Simulation summary

We ran PBEsol on cubic Ta$_3$Al [Pm-3n] and found that its total spin moment is 0.00 μB per formula unit.
We ran PBEsol on WTiCo8Al2 [P3m1] (remark: another spin order may be lower) and found that its total spin moment is 3.12 μB per formula unit.
We ran GAM on monoclinic Sr$_3$RuO$_6$ [C2/m] (remark: another spin order may be lower) and found that its total spin moment is 2.0 μB per formula unit.
When tetragonal Au$_2$IBr [P4$_2$cm] is calculated with r2SCAN+rVV10, the total spin moment is 0.00 μB per formula unit.
When tetragonal Si$_{29}$Te [I-4] is calculated with r2SCAN, the total spin moment is 0.00 μB per formula unit.
We ran r2SCAN+rVV10 on monoclinic NiVTeS$_3$ [P2/m] (remark: the magnetic order is undecided) and found that its total spin moment is 0.29 μB per formula unit.
We ran r2SCAN+rVV10 on rhombohedral In$_2$V$_3$Cl$_8$ [R-3m] (remark: the magnetic order is undecided) and found that its total spin moment is 0.00 μB per formula unit.
When rhombohedral In$_6$SnBr$_8$ [R-3] is calculated with r2SCAN+rVV10, the total spin moment is 0.00 μB per formula unit.
When tetragonal Mg$_3$In$_2$Sn$_3$As$_8$ [P-42m] is calculated with r2SCAN+rVV10, the total spin moment is 0.00 μB per formula unit.
We ran r2SCAN+D4 on orthorhombic AuBr [Cmcm] and found that its total spin moment is 0.00 μB per formula unit.
When Sr2NiScPO3 [P4/nmm] is calculated with r2SCAN, the total spin moment is 0.00 μB per formula unit.
When cubic Mn$_2$SiO$_4$ [Fd-3m] is calculated with r2SCAN+U, the total spin moment is 0.00 μB per formula unit.
We ran r2SCAN+rVV10 on orthorhombic Cs$_2$Cu$_2$HfTe$_4$ [C222] and found that its total spin moment is 0.00 μB per formula unit.
We ran r2SCAN on orthorhombic Ba$_6$Mg$_2$In [Fmmm] and found that its total spin moment is 0.20 μB per formula unit.
We ran r2SCAN on tetragonal Mn$_6$Ni$_5$Cu$_{25}$ [P4/mmm] and found that its total spin moment is 0.00 μB per formula unit.
We ran r2SCAN on tetragonal Ti$_3$NbFe$_4$ [P4/mmm] and found that its total spin moment is 2.58 μB per formula unit.
We ran r2SCAN+U on betaII-Li$_2$CoSiO$_4$ and found that its total spin moment is 0.00 μB per formula unit.
When VWO5 [P4/n] is calculated with PBEsol (remark: other calculations of this phase find no net moment), the total spin moment is 0.99 μB per formula unit.
When tetragonal NaLiHgO$_2$ [P4/nmm] is calculated with r2SCAN, the total spin moment is 0.00 μB per formula unit.
When orthorhombic CsCdPuSe$_3$ [Cmcm] is calculated with r2SCAN+rVV10, the total spin moment is 5.00 μB per formula unit.
We ran r2SCAN+SOC on TiCoAl2 [P4/mmm] (remark: other calculations of this phase find no net moment) and found that its total spin moment is 1.68 μB per formula unit.
When trigonal Cs$_2$C$_{13}$As$_3$ [P-3] is calculated with r2SCAN+rVV10, the total spin moment is 0.00 μB per formula unit.
We ran r2SCAN+rVV10 on CdGeAs2 [P-4m2] and found that its total spin moment is 0.00 μB per formula unit.
When Bi1 Hf1 La2 O4 [P4/mmm, no. 123] is calculated with r2SCAN, the total spin moment is 0.00 μB per formula unit.